Calculated properties

* Ba$_{3}$Fe$_{3}$TaSi$_{2}$O$_{14}$ (P321, No. 150): r2SCAN+U constant-volume heat capacity (Cv, 50 K) 94 J/(mol K), constant-volume heat capacity (Cv, 100 K) 207 J/(mol K), constant-volume heat capacity (Cv, 200 K) 347 J/(mol K), constant-volume heat capacity (Cv, 298 K) 428 J/(mol K), constant-volume heat capacity (Cv, 600 K) 522 J/(mol K), constant-volume heat capacity (Cv, 1000 K) 554 J/(mol K)
* SrYCu$_{2}$ (Amm2, No. 38): r2SCAN meta-GGA E_above_hull 131 meV/atom, cohesive energy (E$_{coh}$) 3.48 eV/atom, density of states at the Fermi energy 0.73 per eV per atom, bare electronic specific heat coefficient γ 6.88 mJ/(mol K²), density 5.00 g/cm3
* Sc6PdAu5 (Cmmm): r2SCAN meta-GGA E_above_hull 5 meV/atom, cohesive energy (E$_{coh}$) 4.64 eV/atom, density of states at the Fermi energy 0.59 per eV per atom, bare electronic specific heat coefficient γ 16.6 mJ/(mol K²), density 9.83 g/cm3, SOC-corrected formation energy -0.893 eV/atom
* La$_{4}$Mg$_{3}$Pd (P4/mmm, No. 123): r2SCAN meta-GGA E_above_hull 38 meV/atom, cohesive energy (E$_{coh}$) 3.40 eV/atom, density of states at the Fermi energy 0.87 per eV per atom, bare electronic specific heat coefficient γ 16.48 mJ/(mol K²), density 5.15 g/cm3
* beta1-NiZn (P4/mmm, No. 123): r2SCAN, harmonic, at constant volume C$_{V}$(298 K) from r2SCAN harmonic phonons 46.6 J/(mol K)
* Ru5Ir6Co (Immm): PBEsol+DMFT electronic specific heat coefficient C$_{el}$/T 36.89 mJ/(mol K²)
* Sc$_{8}$RhCu$_{2}$ (C2/m, No. 12): r2SCAN meta-GGA cohesive energy (E$_{coh}$) 4.45 eV/atom, density of states at the Fermi energy 0.43 per eV per atom, bare electronic specific heat coefficient γ 11.2 mJ/(mol K²), density 4.39 g/cm3
* PS$_{2}$ (C2, No. 5): r2SCAN+rVV10 constant-volume heat capacity (Cv, 50 K) 16.5 J/(mol K), constant-volume heat capacity (Cv, 100 K) 33.3 J/(mol K), constant-volume heat capacity (Cv, 200 K) 54.6 J/(mol K), constant-volume heat capacity (Cv, 298 K) 63.9 J/(mol K), constant-volume heat capacity (Cv, 600 K) 71.7 J/(mol K), constant-volume heat capacity (Cv, 1000 K) 73.8 J/(mol K)
* ZrSn$_{3}$O$_{8}$ (P2/m, No. 10): r2SCAN, quasi-harmonic to first order, at constant pressure, with the electrons' part, if any constant-pressure heat capacity C$_{p}$ at 300 K computed with the r2SCAN functional 226 J/(mol K)
* TaFePd$_{14}$ (P4/mmm, No. 123): r2SCAN meta-GGA E_above_hull 36 meV/atom, cohesive energy (E$_{coh}$) 4.58 eV/atom, density of states at the Fermi energy 0.82 per eV per atom, bare electronic specific heat coefficient γ 30.9 mJ/(mol K²), density 12.03 g/cm3, SOC-corrected formation energy -0.201 eV/atom
* Ba$_{3}$TaO$_{6}$ (C2/m, No. 12): r2SCAN meta-GGA E_above_hull 104 meV/atom, cohesive energy (E$_{coh}$) 6.03 eV/atom, density of states at the Fermi energy 0.47 per eV per atom, bare electronic specific heat coefficient γ 11.1 mJ/(mol K²), density 6.54 g/cm3, SOC-corrected formation energy -2.915 eV/atom
* vanadium monophosphide (VP) (I4$_{1}$md, No. 109): PBEsol+DMFT electronic specific heat coefficient C$_{el}$/T 0.576 mJ/(mol K²)